At the HSE06 + SOC level, electrons in RuPSe in P21/c shows a thermopower S with 1e+18 carriers/cm³ at 600 K of -650 uV/K, a thermopower S with 1e+19 carriers/cm³ at 600 K of -457 uV/K, a thermopower S with 1e+20 carriers/cm³ at 600 K of -264 uV/K and a thermopower S with 1e+21 carriers/cm³ at 600 K of -107 uV/K.

According to PBEsol+DMFT, Hf₂NbGe in P4/mmm, No. 123 has a calculated electronic band gap of 0.00 eV.

At the optPBE-vdW level, BaNi₄InO₇ in F4̄3m, No. 216 (spins parallel) shows a DOS within ~0.4 eV of EF of 0.685 states/eV per atom, a spin polarization near EF of -72.47 % and a largest atomic spin magnetic moment of 1.600 Bohr magnetons.

At the MVS level, WMoPd₄ in P4/mmm, No. 123 (+1.5% shear strain between [001] and [110]) shows a reflectance at 589 nm of 64.10 %, a real refractive index (589 nm) of 2.358, an extinction coefficient at 589 nm of 3.873, a real refractive index (193 nm) of 0.973 and an extinction coefficient at 193 nm of 2.413.